Calculations on TaVMo (P4/nmm) with MACE-MPA-0 (machine-learned potential) yield a cell volume V of 95.66 Å³ and a number of formula units Z of 2.
With LDA, we obtain for Al4SiC4 (P63mc) a cell volume V (18 atoms) of 194.8 Å³ and a volume per atom of 10.82 Å³.
With HSE06, we obtain for LaRh (P2_1/m, no. 11) a cell volume V (4 atoms) of 94.03 Å³.
With optPBE-vdW, we obtain for AuSeCl (P-1) a cell volume V of 169.6 Å³, a number of atoms in the cell of 6 and a volume per atom of 28.26 Å³.
Calculations on TiPN3 (Amm2, no. 38) with PET-MAD-S 1.6 (machine-learned potential) yield a cell volume V (10 atoms) of 128.9 Å³ and a volume per atom of 12.89 Å³.
Calculations on In2Ga3AlSb6 (Cm, no. 8) with r²SCAN yield a cell volume V (Z = 2) of 745.4 Å³.
With MACE-MPA-0 (machine-learned potential), we obtain for Pb3Se2Te (P-3m1) a cell volume V of 191.3 Å³ and a number of formula units Z of 1.
With r²SCAN, we obtain for PbTi2SnO6 (P4mm, no. 99) a cell volume V (Z = 1) of 133.7 Å³.